DFT results

With r²SCAN+rVV10 with HSE06 band edges, we obtain for a Mo monovacancy (V_{Mo}) in tetragonal Cu2MoS4 (P-42m, no. 111) a zero-phonon line (ZPL) for electron capture at q = +1 of 1.53 eV, a lattice relaxation energy for electron capture by the +1 charge state of 0.05 eV, a luminescence peak if a centre of charge +1 captures an electron radiatively of 1.48 eV and a FWHM at 300 K of the luminescence from electron capture by a centre of charge +1 of 0.12 eV. Calculations on Nb14MoPd (P4/mmm) with DFT-r2SCAN yield a formation energy of -0.07 eV atom⁻¹. Calculations on monoclinic P2H (C2/m, no. 12) with r²SCAN+rVV10 yield an effective electron mass in the b direction of 0.26 m₀, an electron effective mass m_e* at 18° to [101] of 0.53 m₀ and an electron effective mass at 24° from the c axis of 0.99 m₀. Calculations on CoSbS (Pbca) with DFT-r2SCAN yield an energy spacing of the two uppermost valence bands of 0.00 eV. With DFT-PBEsol, we obtain for tetragonal YCu2Ga2 (I4/mmm, no. 139) (same cell size and shape as YZn2Ga2) a density of states within about 0.2 eV of the Fermi energy of 0.474 states/eV per atom, a direction-averaged ω_p of 6.256 eV, an unscreened plasma energy in the basal plane of 6.621 eV, a free-carrier plasma energy in the c direction of 5.454 eV, a mean ρ_0 × λ over crystal directions of 9.719 10⁻¹⁶ Ω m² and a product of resistivity and electron mean free path in the ab plane of 8.722 10⁻¹⁶ Ω m². With Eliashberg theory (on r²SCAN's linear response, with PBEsol's spin-orbit correction), we obtain for hexagonal Lu3PtAl3Ge2 (P-62m, no. 189) an intrinsic coherence length ξ_0 (r²SCAN, SOC-corrected where applicable) of 136 nm, a λ⟨ω²⟩ (r2SCAN, with any SOC correction) of 249 meV² and a r2SCAN logarithmically averaged phonon energy ħω_log, with the spin-orbit coupling correction if any of 15.4 meV. With r²SCAN+rVV10, we obtain for orthorhombic Rb2GaBS4 (Fddd, no. 70) an average volume of rubidium atoms by Bader partitioning of 28.3 Å3, an average volume of gallium atoms by Bader partitioning of 12.7 Å3, an average volume of boron atoms by Bader partitioning of 4.1 Å3 and an average volume of sulfur atoms by Bader partitioning of 33.1 Å3. With r²SCAN+rVV10, we obtain for Fd-3m LaRu2(111) on R-3m Sb2Te3(0001) a closest atomic contact across the interface of 2.60 Å and a dipole-induced potential shift at the interface of -1.74 eV. With r²SCAN+rVV10, we obtain for rhombohedral Sb8Te3 (R-3m, no. 166) a formation energy of -0.06 eV atom⁻¹. With DFT-r2SCAN, we obtain for rhombohedral Ca2Pd3Cu (R-3m, no. 166) a spectral extent of optical hyperbolicity of 0.00 eV and an average imaginary part of the interband relative permittivity (800–2500 nm) of 30. With Boltzmann equation in r²SCAN+rVV10, we obtain for BiInSe3 (R3m) a wave-like tunneling fraction of the lattice thermal conductivity at 300 K from the Boltzmann transport equation with r2SCAN of 13.11 %, a ratio of maximum to minimum directional lattice thermal conductivity at 300 K from the Boltzmann transport equation with the r2SCAN functional of 2.62, a lowest directional κ_L at 300 K (r2SCAN, phonon BTE) of 0.47 W/m·K, a mean relative phonon linewidth at 300 K (BTE, r2SCAN) of 4.99 % and a directionally averaged lattice thermal conductivity κ_L at 300 K from the r2SCAN phonon BTE of 0.97 W/m·K. Calculations on Ti3Co2Pt (P4/mmm) with r²SCAN+SOC yield a theoretical maximum energy product of 29 kJ/m³ and a spin magnetization μ₀M of 0.38 T. Calculations on W vacancy in Tb3WO6(BO3) (P63) with DFT-HSE06 (remark: further charges may be stable; 4f levels left out) yield a (4−/6−) transition level above the valence band of 3.28 eV and a (4−/6−) transition level below the conduction band of 1.58 eV. Calculations on Tb on the Ag site in silver indium sulfide (Pna2$_1$) with DFT-HSE06 (remark: further charges may be stable; 4f levels left out) yield a (2+/1+) double donor level above the valence band of 1.51 eV, a (2+/1+) double donor level below the conduction band of 0.10 eV, a (1+/0) donor level above the valence band of 1.58 eV and a (1+/0) donor level below the conduction band of 0.02 eV. Calculations on monoclinic NbVIr2Sn2 (Pm, no. 6) with DFT-r2SCAN yield a hole effective mass m_h* at 6° from [100] of 0.84 m₀, a m* of holes at 6° from the normal to (001) of 0.92 m₀ and a m_h* along b of 0.97 m₀. Calculations on monoclinic C4H10INO (P21/c, no. 14) with r²SCAN+rVV10 shifted to the HSE06 gap yield a lowest photon energy with direct absorption coefficient α_dir ≥ 1 μm⁻¹ of 5.66 eV, a calculated blueshift of the absorption onset from the bandgap of 0.05 eV, a lowest photon energy with direct absorption coefficient α_dir ≥ 10 μm⁻¹ of 6.02 eV, a direct contribution to the absorption coefficient at 589 nm of 0.00 per μm and an ideal solar cell efficiency η (thickness L = 0.5 μm, direct absorption) of 0.0 %. With r²SCAN+rVV10, we obtain for cubic ordered In0.75Al0.25Sb (P-43m, no. 215) a lattice thermal conductivity along the most conductive direction at 300 K (BTE, r2SCAN) of 12.19 W/m·K. Calculations on monoclinic C7H7MgNO6 (C2/c, no. 15) with r²SCAN+rVV10 yield a single-crystal elastic constant C44 of 11.0 GPa, a single-crystal elastic constant C55 of 7.8 GPa, a single-crystal elastic constant C66 of 35.9 GPa, a single-crystal elastic constant C15 of -1.2 GPa, a single-crystal elastic constant C25 of -0.6 GPa and a single-crystal elastic constant C35 of 2.9 GPa. Calculations on trigonal CsRbZrCl6 (P-31c, no. 163) with r²SCAN+rVV10 yield an electron DOS effective mass of 14 m₀, a conduction-band effective DOS at 300 K of 1.2e+21 cm^-3, an energy distance from the lowest conduction band to the next of 0.00 eV, a hole effective mass m_p* of 5.8 m₀, a m_h* (DOS) of 11 m₀ and a valence-band effective DOS at 300 K of 8.7e+20 cm^-3. Calculations on MnIrZn2 (Fm-3m) with DFT-r2SCAN yield an occupation n_3d per Mn atom of 5.7, a band center ε_3d − E_F of occupied Mn states of -3.38 eV, an occupation n_5d per Ir atom of 8.5, a band center ε_5d − E_F of occupied Ir states of -2.76 eV, an occupation n_3d per Zn atom of 10 and a band center ε_3d − E_F of occupied Zn states of -7.54 eV. With DFT-r2SCAN, we obtain for monoclinic CoNi8Ga3 (C2/m, no. 12) a ρ_calc of 9.16 g/cc, a signed distance to the hull of all other phases (positive above) of 27 meV per atom, a cohesive energy per atom of 4.45 eV atom⁻¹ and an electronic density of states at the Fermi level N(E_F) of 0.61 per eV per atom. Calculations on tetragonal Sc5Si2Sb (I4/mcm, no. 140) with DFT-r2SCAN yield a saturation magnetic polarisation J_s of 0.16 T and a spin polarization at the Fermi level of 46 %. Calculations on orthorhombic Ca2CuAu (Amm2, no. 38) with DFT-r2SCAN yield a single-crystal elastic constant C11 of 75.8 GPa, a single-crystal elastic constant C12 of 36.6 GPa, a single-crystal elastic constant C13 of 37.0 GPa, a single-crystal elastic constant C22 of 60.4 GPa, a single-crystal elastic constant C23 of 33.8 GPa and a single-crystal elastic constant C33 of 72.8 GPa. With r²SCAN+rVV10, we obtain for orthorhombic Sr3LuBi3 (Pnma, no. 62) a lattice thermal conductivity along the most conductive direction at 300 K (BTE, r2SCAN) of 1.13 W/m·K. With DFT-r2SCAN, we obtain for orthorhombic Sr3Pt2Ga9 (Immm, no. 71) an average volume of strontium atoms by Bader partitioning of 18.2 Å3, an average volume of platinum atoms by Bader partitioning of 25.4 Å3 and an average volume of gallium atoms by Bader partitioning of 20.0 Å3. Calculations on monoclinic BPN3H9 (P21/c, no. 14) with r²SCAN+SOC yield a spin-orbit-induced spin splitting in the valence band of 0.00 meV, a k-linear spin-splitting coefficient of the valence band of 0.00 eV Å, a spin splitting of the conduction band of 0.00 meV and a conduction band spin splitting parameter α_c of 0.00 eV Å. Calculations on monoclinic CaAuInGa (C2/m, no. 12) with DFT-r2SCAN yield a volume of 21.6 Å³ per atom. Calculations on ZrTi2Ni4As4 (Pm) with DFT-r2SCAN yield a formation energy of -0.79 eV atom⁻¹. Calculations on monoclinic Cu2As2SeS (Pc, no. 7) with r²SCAN+D3(BJ) yield a ρ_calc of 6.209 g/cc, a mean nearest-neighbor separation of 2.352 Å, a cell length a of 5.888 Å, a lattice parameter b of 5.984 Å, a length of lattice vector c of 5.890 Å and an interaxial angle β in the conventional cell of 90.08 deg. Calculations on B20 CrGe with DFT-PBEsol yield a volume of 13.0 Å³ per atom. Calculations on GaAl4Sb5 (Imm2) with r²SCAN+rVV10 and r²SCAN yield a wavenumber of the most intense infrared band of 317 cm⁻¹, an integrated molar absorption coefficient of the strongest IR band of 588 km/mol, a total infrared absorption intensity of 1963 km/mol and a max. polar LO freq. of 335 cm⁻¹. Calculations on monoclinic SrLa2RhO6 (P21/c, no. 14) with DFT-HSE06 yield a calculated E_g^dir of 1.82 eV.